Calculated properties

We ran r2SCAN+rVV10, with faces that a learned potential relaxed and DFT didn't on Ba3Cu11 (space group Immm) (face: (1 0 0)) and found that its formation energy of a 5 nm nanoparticle from MLIP-relaxed slabs (no DFT relaxation) is 0.169 eV atom⁻¹.